ScTiIrNi(110) slab (#216), slab thickness = 4.4 Å by PBEsol+DMFT -> electronic specific-heat coefficient γ 11.036 mJ/(mol K²)
rutile VO₂ (#136), under +1.5% shear between [110] and [001] by PBEsol+DMFT -> electronic specific-heat coefficient γ 20.922 mJ/(mol K²)
YTiZr (#156) by PBEsol+DMFT -> electronic specific-heat coefficient γ 12.822 mJ/(mol K²)
Zr₃TiCo₄Si₄ (#107) by PBEsol+DMFT -> electronic specific-heat coefficient γ 33.16 mJ/(mol K²)
TiVGe (#139) by PBEsol+DMFT -> electronic specific-heat coefficient γ 4.932 mJ/(mol K²)
Co4Ni, (110) film, about 8 Å thick ({210} on the underlying cubic axes), with Ru for the outermost Co by PBEsol+DMFT -> electronic specific-heat coefficient γ 64.10 mJ/(mol K²)
BaLaTi₂S₅ (#123) by PBEsol+DMFT -> electronic specific-heat coefficient γ 11.124 mJ/(mol K²)
MnAl3 (P42/mnm), +1.6% biaxial strain in the (001) plane by PBEsol+DMFT -> electronic specific-heat coefficient γ 16.248 mJ/(mol K²)
ordered CoIn₀.₂Al₀.₈ (#123) by PBEsol+DMFT -> electronic specific-heat coefficient γ 3.216 mJ/(mol K²)
Ca₂CoPt₃ (#12) by PBEsol+DMFT -> electronic specific-heat coefficient γ 11.190 mJ/(mol K²)
Cd₃Cu₃S₂Se₄ (#164) by PBEsol+DMFT -> electronic specific-heat coefficient γ 10.80 mJ/(mol K²)
CoBiS₂ (#12) by PBEsol+DMFT -> electronic specific-heat coefficient γ 1.904 mJ/(mol K²)
Ni₂Al₃ (#139) by PBEsol+DMFT -> electronic specific-heat coefficient γ 3.140 mJ/(mol K²)
L12 Ni₃Co (#221) by PBEsol+DMFT -> electronic specific-heat coefficient γ 112.36 mJ/(mol K²)
Fe₇Cr₆ (#166), (0001) biaxial strain, ε = +1% by PBEsol+DMFT -> electronic specific-heat coefficient γ 79.73 mJ/(mol K²)
Ta₈VCr₃Fe₄ (#123) by PBEsol+DMFT -> electronic specific-heat coefficient γ 53.02 mJ/(mol K²)